{"compound": "Fm-3m Ca(100)/Aem2 Bi2TeO5(100) junction", "method": "r2SCAN+rVV10", "minimum atom–atom distance between film and substrate [angstrom]": 2.10, "potential step due to the interface dipole [eV]": -1.14}
{"compound": "gadolinium gallium garnet (Gd3Ga5O12)", "method": "r2SCAN meta-GGA", "energy above hull (E_hull) [meV per atom]": 0.0, "cohesive energy per atom [eV/atom]": 5.79, "crystal density [g/cm3]": 7.10, "lab value": "density = 7.05 g/cm³ (garnet, synthetic, specific gravity)"}
{"compound": "V3Zn2", "space_group": "#139", "method": "r2SCAN meta-GGA", "average volume per atom [Å³ per atom]": 13.7}
{"compound": "Tl2BaTe2", "space_group": "#164", "method": "G0W0@r2SCAN (with r2SCAN's spin-orbit coupling added)", "theoretical spin-orbit-corrected G0W0 minimum direct gap [eV]": 2.15, "theoretical offset of the smallest direct gap above the band gap in G0W0 with SOC [eV]": 0.00}
{"compound": "La2SnSb", "space_group": "Cmcm", "method": "r2SCAN+rVV10", "abs. cross section per particle volume (small sphere in water, 400–700 nm) [μm²/μm³]": 13, "abs. cross section per particle volume (small sphere in water, 700–1350 nm) [μm²/μm³]": 5.6}
{"compound": "NiGeO3 (01-12)", "space_group": "#148", "system": "terminated by O over O and NiGe", "method": "r2SCAN+U", "surface formation energy [J/m^2]": 1.44}
{"compound": "Mn2VTe4", "space_group": "#12", "method": "r2SCAN meta-GGA", "second-order elastic constant C11 [GPa]": 84.8, "second-order elastic constant C12 [GPa]": 43.3, "second-order elastic constant C13 [GPa]": 30.4, "second-order elastic constant C22 [GPa]": 84.4, "second-order elastic constant C23 [GPa]": 35.1, "second-order elastic constant C33 [GPa]": 93.3}
{"compound": "P21/c Pb2O3(100) on Pnma SrTa2O6(100)", "method": "r2SCAN+rVV10", "work per unit area to separate the interface into two free surfaces [J/m^2]": 0.83, "minimum atom–atom distance between film and substrate [angstrom]": 2.44, "potential step due to the interface dipole [eV]": 0.19}
{"compound": "SrEr2O4 (100)", "space_group": "#62", "system": "terminated by half a layer of Sr over O, from the bulk band edges", "method": "r2SCAN meta-GGA", "remark": "4f levels left out", "CBM depth below vacuum [eV]": -0.60}
{"compound": "BaHOBr", "space_group": "P63mc", "system": "on the lattice of SrHOBr", "method": "HSE06 hybrid DFT", "theoretical bandgap [eV]": 6.32}
{"compound": "CsYbI3", "space_group": "#62", "method": "r2SCAN+rVV10", "electron band mass [m0]": 0.65}
{"compound": "Gd(SH)2Cl", "space_group": "P21/m", "method": "r2SCAN+rVV10", "average volume per atom [Å³ per atom]": 17.4}
{"compound": "Ta-terminated Ta2N(10−11) (ε-Fe2N type)/TiN(001) interface", "method": "r2SCAN+rVV10", "reversible work per unit area to separate the interface into two free surfaces [J/m^2]": 2.87, "work of adhesion (limited to the metal's work of cohesion) [J/m^2]": 2.87, "equilibrium contact angle [deg]": 52, "interfacial distance [angstrom]": 1.81}
{"compound": "MnZr2N3", "space_group": "#71", "method": "r2SCAN meta-GGA", "reflectivity at 450 nm [%]": 36, "reflectivity at 550 nm [%]": 42, "reflectivity at 633 nm [%]": 40, "reflectivity at 650 nm [%]": 38}
{"compound": "K2PbMo2O8", "space_group": "R-3m", "method": "PBEsol+U", "theoretical bandgap [eV]": 3.53}
{"compound": "EuY2S3", "space_group": "#164", "method": "r2SCAN meta-GGA", "local magnetic moment on Eu [μ_B]": 6.78}
{"compound": "MnAgZn2", "space_group": "#225", "method": "r2SCAN meta-GGA", "Fermi-level density of states [per eV per atom]": 0.33}
{"compound": "PdSiTe4", "space_group": "#12", "method": "r2SCAN+rVV10", "real part ε1 of the complex permittivity for 633 nm light": 0.33, "imaginary part of the dielectric constant at a wavelength of 633 nm": 26}
{"compound": "ordered Mg0.5Cd0.5O", "space_group": "#8", "system": "Mg_i center, in the growth limit that most favours this defect", "method": "r2SCAN with HSE06 band edges", "remark": "further charges may be stable", "defect formation energy at the valence band maximum (q = +2) [eV]": -1.72, "defect formation energy at the valence band maximum (q = +1) [eV]": 0.45, "defect formation energy at the valence band maximum (q = 0) [eV]": 2.81}
{"compound": "CdSiN2", "space_group": "#33", "method": "HISS", "theoretical bandgap energy Eg from HISS [eV]": 3.54, "theoretical excess of the smallest direct bandgap over the fundamental bandgap at the HISS level [eV]": 0.55}
{"compound": "CoScO3", "space_group": "#62", "method": "r2SCAN meta-GGA", "crystal density [g/cm3]": 5.47, "decomposition energy ΔEd (compound minus competing phases) [meV per atom]": 31, "cohesive energy per atom [eV/atom]": 6.02}
{"compound": "TaNi", "space_group": "#129", "method": "DFT (PBEsol)", "minimum optical phonon frequency ω_min at the Γ point (imaginary modes negative) [cm⁻¹]": 141.0}
{"compound": "MgNiPt2", "space_group": "#139", "method": "r2SCAN meta-GGA", "magnitude of the Ni spin magnetic moment with spin-orbit coupling [μ_B]": 1.05, "magnitude of the Pt spin magnetic moment with spin-orbit coupling [μ_B]": 0.19, "net spin moment with SOC [μB per formula unit]": 1.35}
{"compound": "ordered CaFeO2Br0.5Cl0.5", "space_group": "#8", "method": "r2SCAN meta-GGA", "mean bond length at the Cl site for 4-fold coordination [angstrom]": 2.969, "mean bond length at the Br site for 4-fold coordination [angstrom]": 2.984}
{"compound": "CdGa4As4S", "space_group": "Cm", "method": "r2SCAN meta-GGA", "average volume per atom [Å³ per atom]": 23.2}
{"compound": "Al0.5625Ga0.4375As/In0.25Al0.75As0.3125P0.6875, coherently strained to (110)-oriented GaAs", "method": "HSE06 + SOC", "CBO (In0.25Al0.75As0.3125P0.6875 − Al0.5625Ga0.4375As) [eV]": -0.252, "VBO (Al0.5625Ga0.4375As − In0.25Al0.75As0.3125P0.6875) [eV]": 0.379, "theoretical energy gap of Al0.5625Ga0.4375As [eV]": 1.943, "theoretical energy gap of In0.25Al0.75As0.3125P0.6875 [eV]": 2.070}
{"compound": "Bi2FeF11", "space_group": "#72", "method": "r2SCAN+U", "theoretical band gap with SOC [eV]": 0.00}
{"compound": "PdV2S5", "space_group": "C2/m", "method": "r2SCAN meta-GGA", "maximum local spin magnetic moment μ_spin within a sphere [μ_B]": 0.51}
{"compound": "cubic K3Sb", "space_group": "Fm-3m", "method": "HSE06 hybrid DFT", "theoretical bandgap [eV]": 1.47, "lab value": "band gap = 1.4 eV (cubic, p-type photocathode)"}
{"compound": "Hf6MnSn2", "space_group": "P-62m", "method": "r2SCAN meta-GGA", "hafnium 5d occupation number per atom": 3.1, "DOS-weighted average of E − EF over occupied Hf 5d states [eV]": -1.69, "manganese 3d occupation number per atom": 5.7, "DOS-weighted average of E − EF over occupied Mn 3d states [eV]": -2.35, "tin 5s occupation number per atom": 1.3, "DOS-weighted average of E − EF over occupied Sn 5s states [eV]": -8.03}
{"compound": "Zn4Si", "space_group": "#164", "method": "r2SCAN meta-GGA", "current spin polarisation (positive for majority spin) [%]": 0.00, "lowest intraband plasma frequency over all polarization directions [eV]": 6.92, "largest principal value of the plasma frequency tensor [eV]": 9.12, "bulk resistivity times mean free path, ρ0λ [10⁻¹⁶ Ω m²]": 10.4, "resistivity × electron MFP, best axis [10⁻¹⁶ Ω m²]": 9.2, "ρ0λ along the worst transport axis [10⁻¹⁶ Ω m²]": 11.1}
{"compound": "K2PbZn2Se4", "space_group": "#12", "method": "r2SCAN+rVV10", "Bader partial charge averaged over K sites [e]": 0.82, "Bader partial charge averaged over Pb sites [e]": 0.94, "Bader partial charge averaged over Zn sites [e]": 0.78, "Bader partial charge averaged over Se sites [e]": -1.03}